First-principles data

When HgCdIn4Se8 (F-43m) (temperature: 300, doping: 20) is calculated with r²SCAN, the theoretical band gap with SOC (negative for band overlap) is 0.28 eV.